With r2SCAN meta-GGA, we obtain for La3Cu2Ag [P4/mmm] an ε_2 at 3 eV excluding the intraband (Drude) term of 8.1 and an ε_2 at 5 eV excluding the intraband (Drude) term of 6.7. Calculations on Sc2ZrRu3 [P4/mmm] with r2SCAN meta-GGA yield an ε_2 at 3 eV excluding the intraband (Drude) term of 16 and an ε_2 at 5 eV excluding the intraband (Drude) term of 12. Calculations on Cu8Zn2Al [C2/m] with r2SCAN meta-GGA yield an ε_2 at 3 eV excluding the intraband (Drude) term of 11 and an ε_2 at 5 eV excluding the intraband (Drude) term of 6.0. With r2SCAN meta-GGA, we obtain for MnFe [Pmmn] an ε_2 at 0.5 eV excluding the intraband (Drude) term of 12, an ε_2 at 0.75 eV excluding the intraband (Drude) term of 22, an ε_2 at 1 eV excluding the intraband (Drude) term of 34, an ε_2 at 1.25 eV excluding the intraband (Drude) term of 33, an ε_2 at 1.5 eV excluding the intraband (Drude) term of 42 and an ε_2 at 2 eV excluding the intraband (Drude) term of 24. With r2SCAN meta-GGA, we obtain for YPtAsO [P4/nmm] an ε_2 at 3 eV excluding the intraband (Drude) term of 8.5 and an ε_2 at 5 eV excluding the intraband (Drude) term of 7.0. With r2SCAN meta-GGA, we obtain for Ca2Pd3As [R-3m] an ε_2 at 3 eV excluding the intraband (Drude) term of 7.2 and an ε_2 at 5 eV excluding the intraband (Drude) term of 5.5. Calculations on WNi2Ir [I-4m2] with r2SCAN meta-GGA yield an ε_2 at 3 eV excluding the intraband (Drude) term of 33 and an ε_2 at 5 eV excluding the intraband (Drude) term of 9.4. Calculations on Mg3Pd3In2 [Immm] with r2SCAN meta-GGA yield an ε_2 at 0.5 eV excluding the intraband (Drude) term of 85, an ε_2 at 0.75 eV excluding the intraband (Drude) term of 51, an ε_2 at 1 eV excluding the intraband (Drude) term of 41, an ε_2 at 1.25 eV excluding the intraband (Drude) term of 39, an ε_2 at 1.5 eV excluding the intraband (Drude) term of 26 and an ε_2 at 2 eV excluding the intraband (Drude) term of 17. With r2SCAN+rVV10, we obtain for La4BiTe3 [I4/mmm] an ε_2 at 3 eV excluding the intraband (Drude) term of 5.9 and an ε_2 at 5 eV excluding the intraband (Drude) term of 10. Calculations on YTe [P-6m2] with r2SCAN+rVV10 yield an ε_2 at 0.5 eV excluding the intraband (Drude) term of 0.00, an ε_2 at 0.75 eV excluding the intraband (Drude) term of 0.04, an ε_2 at 1 eV excluding the intraband (Drude) term of 1.3, an ε_2 at 1.25 eV excluding the intraband (Drude) term of 4.0, an ε_2 at 1.5 eV excluding the intraband (Drude) term of 7.4 and an ε_2 at 2 eV excluding the intraband (Drude) term of 7.5. With r2SCAN meta-GGA, we obtain for La2Pt4Ga3Si [P-4m2] an ε_2 at 0.5 eV excluding the intraband (Drude) term of 69, an ε_2 at 0.75 eV excluding the intraband (Drude) term of 60, an ε_2 at 1 eV excluding the intraband (Drude) term of 43, an ε_2 at 1.25 eV excluding the intraband (Drude) term of 30, an ε_2 at 1.5 eV excluding the intraband (Drude) term of 19 and an ε_2 at 2 eV excluding the intraband (Drude) term of 13.